Simulation summary

1. BaPdSnSi2 (I4mm): r²SCAN principal component of the electric field gradient at the barium site 0.99 ×10²¹ V/m², asymmetry parameter of the electric field gradient at Ba 0.00, magnitude of the Ba quadrupole coupling constant 5.63 MHz, highest pure quadrupole resonance frequency of barium 2.81 MHz, principal component of the electric field gradient at the palladium site 1.10 ×10²¹ V/m², asymmetry parameter of the electric field gradient at Pd 0.00
2. Hf4CN2 (C2/m): r²SCAN principal component of the electric field gradient at the carbon site 1.05 ×10²¹ V/m², asymmetry parameter of the electric field gradient at C 0.78, principal component of the electric field gradient at the nitrogen site -0.68 ×10²¹ V/m², asymmetry parameter of the electric field gradient at N 0.43, magnitude of the N quadrupole coupling constant 0.335 MHz, highest pure quadrupole resonance frequency of nitrogen 0.287 MHz
3. TlPbI3 (thallium lead iodide) (Cmcm): r2SCAN+rVV10 principal component of the electric field gradient at the thallium site 5.06 ×10²¹ V/m², asymmetry parameter of the electric field gradient at Tl 0.55, principal component of the electric field gradient at the lead site 2.12 ×10²¹ V/m², asymmetry parameter of the electric field gradient at Pb 0.02
4. ScNiAl4 (Pmma): r²SCAN principal component of the electric field gradient at the scandium site 2.65 ×10²¹ V/m², asymmetry parameter of the electric field gradient at Sc 0.52, magnitude of the Sc quadrupole coupling constant 14.1 MHz, highest pure quadrupole resonance frequency of scandium 2.93 MHz, principal component of the electric field gradient at the nickel site 2.01 ×10²¹ V/m², asymmetry parameter of the electric field gradient at Ni 0.48
5. SnP2O6 (tin(II) metaphosphate) (Cc): r²SCAN principal component of the electric field gradient at the tin site -17.4 ×10²¹ V/m², asymmetry parameter of the electric field gradient at Sn 0.25
6. YPdAg2 (I4/mmm): r²SCAN principal component of the electric field gradient at the yttrium site 1.04 ×10²¹ V/m², asymmetry parameter of the electric field gradient at Y 0.00, principal component of the electric field gradient at the palladium site -14.5 ×10²¹ V/m², asymmetry parameter of the electric field gradient at Pd 0.00, magnitude of the Pd quadrupole coupling constant 232 MHz, highest pure quadrupole resonance frequency of palladium 69.6 MHz
7. NiAuBi4 (C2/c): r2SCAN+rVV10 principal component of the electric field gradient at the nickel site 0.79 ×10²¹ V/m², asymmetry parameter of the electric field gradient at Ni 0.45, magnitude of the Ni quadrupole coupling constant 3.08 MHz, highest pure quadrupole resonance frequency of nickel 1.59 MHz
8. SrRuF6 (P-1): r²SCAN principal component of the electric field gradient at the strontium site 3.44 ×10²¹ V/m², asymmetry parameter of the electric field gradient at Sr 0.41, magnitude of the Sr quadrupole coupling constant 25.4 MHz, highest pure quadrupole resonance frequency of strontium 4.17 MHz, principal component of the electric field gradient at the ruthenium site 22.3 ×10²¹ V/m², asymmetry parameter of the electric field gradient at Ru 0.05
9. Ga2GeS4 (Cccm): r²SCAN principal component of the electric field gradient at the germanium site -2.00 ×10²¹ V/m², asymmetry parameter of the electric field gradient at Ge 0.74, magnitude of the Ge quadrupole coupling constant 9.48 MHz, highest pure quadrupole resonance frequency of germanium 1.51 MHz, principal component of the electric field gradient at the gallium site -3.72 ×10²¹ V/m², asymmetry parameter of the electric field gradient at Ga 0.59
10. X1-yttrium monosilicate: r²SCAN principal component of the electric field gradient at the silicon site 2.80 ×10²¹ V/m², asymmetry parameter of the electric field gradient at Si 0.86
11. TlMnTiS3 (Cmcm): r²SCAN principal component of the electric field gradient at the thallium site -6.82 ×10²¹ V/m², asymmetry parameter of the electric field gradient at Tl 0.82, principal component of the electric field gradient at the manganese site -5.02 ×10²¹ V/m², asymmetry parameter of the electric field gradient at Mn 0.04, magnitude of the Mn quadrupole coupling constant 40.1 MHz, highest pure quadrupole resonance frequency of manganese 12.0 MHz
12. Sr2Rh5Zn12 (R-3m): r²SCAN principal component of the electric field gradient at the strontium site -0.85 ×10²¹ V/m², asymmetry parameter of the electric field gradient at Sr 0.00, magnitude of the Sr quadrupole coupling constant 6.28 MHz, highest pure quadrupole resonance frequency of strontium 1.05 MHz
13. C15 CaIr2: r²SCAN principal component of the electric field gradient at the calcium site 0.00 ×10²¹ V/m²
14. Li4Pa3HfSe8 (R-3m): r²SCAN principal component of the electric field gradient at the hafnium site -2.89 ×10²¹ V/m², asymmetry parameter of the electric field gradient at Hf 0.00, magnitude of the Hf quadrupole coupling constant 235 MHz, highest pure quadrupole resonance frequency of hafnium 50.4 MHz
15. In3GaBi2 (Pmc21): r2SCAN+rVV10 principal component of the electric field gradient at the gallium site -0.80 ×10²¹ V/m², asymmetry parameter of the electric field gradient at Ga 0.88, magnitude of the Ga quadrupole coupling constant 3.32 MHz, highest pure quadrupole resonance frequency of gallium 1.86 MHz
16. RhZnGa (Pmmm): r²SCAN principal component of the electric field gradient at the rhodium site -7.32 ×10²¹ V/m², asymmetry parameter of the electric field gradient at Rh 0.27, principal component of the electric field gradient at the zinc site 11.3 ×10²¹ V/m², asymmetry parameter of the electric field gradient at Zn 0.57, magnitude of the Zn quadrupole coupling constant 33.3 MHz, highest pure quadrupole resonance frequency of zinc 9.46 MHz
17. Sr2Ag2Al (C2/m): r²SCAN principal component of the electric field gradient at the aluminum site 1.38 ×10²¹ V/m², asymmetry parameter of the electric field gradient at Al 0.59, magnitude of the Al quadrupole coupling constant 4.89 MHz, highest pure quadrupole resonance frequency of aluminum 1.38 MHz
18. Zn2SeS (P3m1): r²SCAN principal component of the electric field gradient at the selenium site 3.38 ×10²¹ V/m², asymmetry parameter of the electric field gradient at Se 0.00, principal component of the electric field gradient at the sulfur site -0.78 ×10²¹ V/m², asymmetry parameter of the electric field gradient at S 0.00, magnitude of the S quadrupole coupling constant 1.30 MHz, highest pure quadrupole resonance frequency of sulfur 0.651 MHz
19. ScRuZn2 (I4/mmm): r²SCAN principal component of the electric field gradient at the scandium site 4.02 ×10²¹ V/m², asymmetry parameter of the electric field gradient at Sc 0.00, magnitude of the Sc quadrupole coupling constant 21.4 MHz, highest pure quadrupole resonance frequency of scandium 4.58 MHz, principal component of the electric field gradient at the ruthenium site -10.3 ×10²¹ V/m², asymmetry parameter of the electric field gradient at Ru 0.00
20. Sc2ZrN3 (Immm): r²SCAN principal component of the electric field gradient at the scandium site -0.17 ×10²¹ V/m², asymmetry parameter of the electric field gradient at Sc 0.75, magnitude of the Sc quadrupole coupling constant 0.880 MHz, highest pure quadrupole resonance frequency of scandium 0.177 MHz, principal component of the electric field gradient at the zirconium site -0.44 ×10²¹ V/m², asymmetry parameter of the electric field gradient at Zr 0.73
21. Sr5Sn2 (Ibam): r²SCAN principal component of the electric field gradient at the tin site -3.40 ×10²¹ V/m², asymmetry parameter of the electric field gradient at Sn 0.50
22. NaLiBeF4 (Pnma): r²SCAN principal component of the electric field gradient at the sodium site 0.78 ×10²¹ V/m², asymmetry parameter of the electric field gradient at Na 0.03, magnitude of the Na quadrupole coupling constant 1.96 MHz, highest pure quadrupole resonance frequency of sodium 0.980 MHz, principal component of the electric field gradient at the lithium site 0.042 ×10²¹ V/m², asymmetry parameter of the electric field gradient at Li 0.23
23. Na2CdSi2S6 (Cc): r²SCAN principal component of the electric field gradient at the cadmium site -2.28 ×10²¹ V/m², asymmetry parameter of the electric field gradient at Cd 0.59
24. Sc3TiNb3N8 (R-3m): r²SCAN principal component of the electric field gradient at the scandium site 1.09 ×10²¹ V/m², asymmetry parameter of the electric field gradient at Sc 0.55, magnitude of the Sc quadrupole coupling constant 5.77 MHz, highest pure quadrupole resonance frequency of scandium 1.20 MHz, principal component of the electric field gradient at the titanium site -1.33 ×10²¹ V/m², asymmetry parameter of the electric field gradient at Ti 0.00
25. La4MgZn2Al (R-3m): r²SCAN principal component of the electric field gradient at the magnesium site -0.19 ×10²¹ V/m², asymmetry parameter of the electric field gradient at Mg 0.00, magnitude of the Mg quadrupole coupling constant 0.923 MHz, highest pure quadrupole resonance frequency of magnesium 0.277 MHz, principal component of the electric field gradient at the zinc site 0.19 ×10²¹ V/m², asymmetry parameter of the electric field gradient at Zn 0.00
26. MgAg4Sb (C2/m): r²SCAN principal component of the electric field gradient at the magnesium site 0.63 ×10²¹ V/m², asymmetry parameter of the electric field gradient at Mg 0.93, magnitude of the Mg quadrupole coupling constant 3.05 MHz, highest pure quadrupole resonance frequency of magnesium 0.817 MHz, principal component of the electric field gradient at the antimony site -12.8 ×10²¹ V/m², asymmetry parameter of the electric field gradient at Sb 0.32
27. NdNi2B2C (I4/mmm): r²SCAN principal component of the electric field gradient at the nickel site 3.30 ×10²¹ V/m², asymmetry parameter of the electric field gradient at Ni 0.00, magnitude of the Ni quadrupole coupling constant 12.9 MHz, highest pure quadrupole resonance frequency of nickel 6.47 MHz, principal component of the electric field gradient at the boron site -1.20 ×10²¹ V/m², asymmetry parameter of the electric field gradient at B 0.00
28. C12H12N2O3S (P-1): r2SCAN+rVV10 principal component of the electric field gradient at the sulfur site -26.7 ×10²¹ V/m², asymmetry parameter of the electric field gradient at S 0.64, magnitude of the S quadrupole coupling constant 44.8 MHz, highest pure quadrupole resonance frequency of sulfur 23.9 MHz
29. CsSrNp2O7 (C2/m): r2SCAN+U principal component of the electric field gradient at the strontium site -3.11 ×10²¹ V/m², asymmetry parameter of the electric field gradient at Sr 0.02, magnitude of the Sr quadrupole coupling constant 22.9 MHz, highest pure quadrupole resonance frequency of strontium 3.82 MHz
30. BaSi (Pnma): r²SCAN principal component of the electric field gradient at the barium site -8.69 ×10²¹ V/m², asymmetry parameter of the electric field gradient at Ba 0.80, magnitude of the Ba quadrupole coupling constant 49.6 MHz, highest pure quadrupole resonance frequency of barium 27.3 MHz, principal component of the electric field gradient at the silicon site -3.10 ×10²¹ V/m², asymmetry parameter of the electric field gradient at Si 0.98
31. Pt2SnSi (Pmmn): r²SCAN principal component of the electric field gradient at the tin site 6.18 ×10²¹ V/m², asymmetry parameter of the electric field gradient at Sn 0.75, principal component of the electric field gradient at the silicon site -0.66 ×10²¹ V/m²
32. PtCuGa (C2/m): r²SCAN principal component of the electric field gradient at the copper site 1.73 ×10²¹ V/m², asymmetry parameter of the electric field gradient at Cu 0.83, magnitude of the Cu quadrupole coupling constant 9.20 MHz, highest pure quadrupole resonance frequency of copper 5.10 MHz, principal component of the electric field gradient at the gallium site 6.41 ×10²¹ V/m², asymmetry parameter of the electric field gradient at Ga 0.23